According to r²SCAN+SOC, holes in Sr6TiO8 in Fm-3m has a Seebeck coefficient at 300 K (doping 1e+18 per cm³) of 733 μV/K, a Seebeck coefficient at 300 K (doping 1e+19 per cm³) of 534 μV/K, a Seebeck coefficient at 300 K (doping 1e+20 per cm³) of 337 μV/K and a Seebeck coefficient at 300 K (doping 1e+21 per cm³) of 146 μV/K. According to r²SCAN+rVV10, F3 O3 Te2 in No. 148 has an exfoliation energy of 26.2 meV/Å², an exfoliation energy of 77 meV/atom and an exfoliation energy without relaxing the layer of 32.3 meV/Å².